ScHfZr4Si4 [P4/m, tetragonal] by r²SCAN -> magnetic moment per atom 0.12 μ_B/atom
Rb2OsBr2Cl4 [Fmmm, orthorhombic] by r2SCAN+rVV10 -> magnetic moment per atom 0.00 μ_B/atom
C15 NpFe2 [Fd-3m] by r²SCAN -> magnetic moment per atom 0.02 μ_B/atom; vs expt.: saturation moment per atom 0.867 μB (cubic Laves phase (MgCu2 type), magnetization)
MnFe2Pt [R-3m], on the lattice of MnFe2Ni by HISS -> magnetic moment per atom 2.69 μ_B/atom
UHf3Se8 [C2/m, monoclinic] by r2SCAN+rVV10 -> magnetic moment per atom 0.00 μ_B/atom
MoIrCo6 [P4/mmm] by PBEsol -> magnetic moment per atom 0.57 μ_B/atom
Sb2RuFeO6 [Cm, monoclinic] by LAK -> magnetic moment per atom 0.60 μ_B/atom
chromium(III) oxide [R-3c, rhombohedral] by vdW-DF2 (remark: in its own antiferromagnetic order) -> magnetic moment per atom 0.00 μ_B/atom
Al4Si3O12 [C2/m, monoclinic] by HSE06 -> magnetic moment per atom 0.00 μ_B/atom
HfZr2C3 [P-3m1, trigonal] by r²SCAN -> magnetic moment per atom 0.00 μ_B/atom
Fe3Co2Rh [P-3m1] by r2SCAN+rVV10 -> magnetic moment per atom 2.34 μ_B/atom
ScMg3TiSb4 [Pmn2_1, orthorhombic] by r2SCAN+rVV10 -> magnetic moment per atom 0.12 μ_B/atom